Compound  Symmetry  System  Method  Remark  Result
KCu2NbS4  Ama2  -  HSE06, with r²SCAN's spin-orbit correction  -  theoretical energy gap of the cell's light-absorbing material 2.68 eV
GeSb2Te4  R3m  -  HSE06  -  theoretical band gap 0.40 eV
amorphous B0.62Al0.23Zr0.15O1.58  -  -  r2SCAN  a learned potential made the glass  ε(0) 7.19
CdK2CsF5  Immm  (100) facet, 8.7 Å thick film  HSEsol  -  CBM depth below vacuum 1.10 eV
ZrBiO4  P-1  (01-1) facet, top layer O, then O and O, from the bulk band edges  r2SCAN  -  CBM depth below vacuum 4.69 eV
Au4HfSc3  R-3m  -  r2SCAN  -  partial DOS of Sc 3d states at EF per eV and Sc atom 0.95; partial DOS of Hf 5d states at EF per eV and Hf atom 1.25; partial DOS of Au 5d states at EF per eV and Au atom 0.11
TiZn2F8  C2/m  -  r2SCAN  -  elastic stiffness C46 2.3 GPa
IrNi9Ti2  C2/m  -  r2SCAN  -  ρλ product along the least favorable axis 18.4 ×10⁻¹⁶ Ω m²; transport spin polarization 25 %
amorphous boron-nitrogen-hydrogen (69 at.% B, 10 at.% N and 21 at.% H, 1.824 g/cm3)  -  -  r²SCAN+rVV10  a learned potential made the glass; the alloy has partly unmixed  electronic dielectric constant εel 6.78; static permittivity εs 9.04
CuTa5S  F-43m  -  r2SCAN  -  L* value 76; a* value 1; b* value 0.00; CIELAB chroma 1
SnPdPt2  P4/mmm  (111) facet, top layer SnPdPt2, then SnPdPt2  r2SCAN  -  E_surf 1.41 J/m2
AgSrP  P6_3/mmc  C_P center, Δμ at the growth limit of lowest defect ΔHf  r²SCAN with HSE06 band edges  -  formation energy (charge 0, Fermi level at VBM) 3.32 eV; formation energy (charge -1, Fermi level at VBM) 3.33 eV